First-principles data

hybrid DFT (HSE06) predicts that Ag2ZnSnS4 (I-42m) has a unit cell volume of 371.5 Å³, a number of formula units Z of 2 and a volume per atom of 23.22 Å³.